Calculated properties

We ran r²SCAN on Sr2Np2N5 [Ima2] and found that its net magnetic moment per formula unit is 0.00 μB.
We ran HSE06 on Al3Co3Pt2 [No. 166] (remark: another spin order may be lower) and found that its net magnetic moment per formula unit is 6.15 μB.
We ran r²SCAN on Mn3Sb [No. 139] and found that its net magnetic moment per formula unit is 0.00 μB.
When EuGa2Zn2 [No. 129] is calculated with HISS (remark: another spin order may be lower), the net magnetic moment per formula unit is 7.02 μB.
We ran GGA-PBEsol on O8TaTi3 [No. 71] (remark: another spin order may be lower) and found that its net magnetic moment per formula unit is 0.52 μB.
We ran HSE06 on Mg3O4Zn [No. 123] and found that its net magnetic moment per formula unit is 0.00 μB.
When Ga4MnRu5 [No. 123] is calculated with r2SCAN+rVV10 (remark: other calculations of this phase find no net moment), the net magnetic moment per formula unit is 1.96 μB.
We ran HSE06+D3 on Cd7HgTe8 [No. 216] and found that its net magnetic moment per formula unit is 0.00 μB.
We ran r²SCAN on GaHf2O [No. 194] and found that its net magnetic moment per formula unit is 0.00 μB.
We ran r²SCAN on filled skutterudite BaFe4Sb12 and found that its net magnetic moment per formula unit is 0.00 μB.
We ran GGA-PBEsol on B2Fe5Si [No. 140] and found that its net magnetic moment per formula unit is 8.75 μB.
We ran GGA-PBEsol on Ga16NiO40Sn7 [No. 25] and found that its net magnetic moment per formula unit is 0.00 μB.